[r2SCAN+rVV10] Bi2 Ge1 Se4, two-dimensional structure (remark: doubtful): ionization potential (IP) = 4.98 eV
[r2SCAN] SrZnAsF [P4/nmm], (102) surface: surface ionization potential (IP) = 3.56 eV
[r2SCAN] zinc-blende AlAs(110) surface: surface ionization potential (IP) = 5.61 eV; vs measured: AlAs (F-43m): surface ionisation energy = 6 eV
[r2SCAN] Ba2SmNbO6 [Fm-3m], (100) surface, ending in O over 2 Ba, from the bulk band edges (remark: 4f levels left out): surface ionization potential (IP) = 4.46 eV
[r2SCAN+rVV10] chalcopyrite NaPN2(110) surface: surface ionization potential (IP) = 5.45 eV
[HSE06] Cu1 Ga1 S4 Sn1(001) surface [I-4], outermost layer a half layer of Ga, subsurface 2 S, from the bulk band edges: surface ionization potential (IP) = 7.05 eV
[HSE06] CaMoO3 [P21/c], (010) surface, ending in 2 O over O, from the bulk band edges: surface ionization potential (IP) = 4.04 eV
[r2SCAN] monoclinic SrAl2O4(001) surface, outermost layer Sr, subsurface O, from the bulk band edges: surface ionization potential (IP) = 5.33 eV
[HSE06] Ag3 As1 S4(010) surface [Pmn2_1], outermost layer 2 S, subsurface 2 Ag, from the bulk band edges: surface ionization potential (IP) = 6.24 eV
[r2SCAN+rVV10] VF5 [Pnma], (001) surface, ending in F over F and 2 F, from the bulk band edges: surface ionization potential (IP) = 10.58 eV
[HSE06] Gd2 O5 Ti1(001) surface [Pnma], outermost layer O, subsurface Gd, from the bulk band edges: surface ionization potential (IP) = 6.36 eV
[rev-vdW-DF2] Br1 Cl1 Pb1(110) surface [Pnma], 3.9 Å film: surface ionization potential (IP) = 7.06 eV
[HSE06] Cl1 O2 Sb1 Sr1(100) surface [Cmcm], 11.3 Å film: surface ionization potential (IP) = 6.64 eV
[r2SCAN] Ba2BiIrO6 [P-1], (110) surface, ending in O over 2 Ba, from the bulk band edges: surface ionization potential (IP) = 2.27 eV
[r2SCAN+rVV10] Cu2Ga2Te3S [C2], (20-1) surface, ending in Te over Ga, from the bulk band edges: surface ionization potential (IP) = 4.83 eV
[rVV10] FrICl2 [R-3m], (11-20) surface, 9.5 Å film: surface ionization potential (IP) = 5.87 eV
[MS2] Al5P2AsSb2 [Imm2], (100) surface, 8.2 Å film: surface ionization potential (IP) = 5.57 eV
[r2SCAN] Ag1 C2 Na1(110) surface [P4/mmm], 13.1 Å film: surface ionization potential (IP) = 5.32 eV
[HSE06] 4H-ZnS [P63mc], (21-30) surface, ending in half a plane of Zn2S2 over ZnS, from the bulk band edges: surface ionization potential (IP) = 6.74 eV; vs measured: ZnS (phase not stated): surface ionisation energy = 7.5 eV
[HSE06] gamma-TeO2(010) surface, outermost layer Te, subsurface O, from the bulk band edges: surface ionization potential (IP) = 6.40 eV
[HSE06] Ba2 Cr2 Cs1 F11(001) surface [I4/mmm], outermost layer Cr, subsurface 4 F, from the bulk band edges: surface ionization potential (IP) = 7.85 eV
[LDA] Al2 Ga1 In1 O6(001) surface [C2/c], 10.4 Å film: surface ionization potential (IP) = 7.23 eV
[r2SCAN+SOC] Cr1 F8 Sc2(110) surface [C2/m], 5.1 Å film: surface ionization potential (IP) = 5.97 eV
[MS1] Be1 Cd2 Mg1 Te4(010) surface [Cm], 6.6 Å film: surface ionization potential (IP) = 5.48 eV
[r2SCAN+rVV10] Bi1 Br1 Se1(101) surface [Pnma], outermost layer Br, subsurface Br and Bi, from the bulk band edges: surface ionization potential (IP) = 6.30 eV
[HSE06] Se5 Sn1 Sr4(100) surface [I4], outermost layer SrSe, subsurface SrSe, SrSe and SrSe, from the bulk band edges: surface ionization potential (IP) = 4.20 eV
[HSEsol] Ca1 F6 Ti1(100) surface [C2/m], 8.2 Å film: surface ionization potential (IP) = 11.19 eV
[r2SCAN+U] BaMn(CO3)2 [R-3], (01-12) surface, ending in O over C, O, O and BaMn, from the bulk band edges: surface ionization potential (IP) = 6.34 eV
[HSE06] Mg3 Nb2 O8(110) surface [Cmce], outermost layer O, subsurface a half layer of O and MgNbO, from the bulk band edges: surface ionization potential (IP) = 9.21 eV
[HSE12s] Mo3 S4 Se6 W2 [Cm], two-dimensional structure, 1 layer: surface ionization potential (IP) = 5.84 eV
[HSE06] Cs2GeSe4 [C2/m], (11-1) surface, ending in Cs over Se, from the bulk band edges: surface ionization potential (IP) = 4.64 eV
[r2SCAN+U] Ti3O5 [P2/c], (100) surface, ending in half a plane of O over O and Ti, from the bulk band edges: surface ionization potential (IP) = 4.48 eV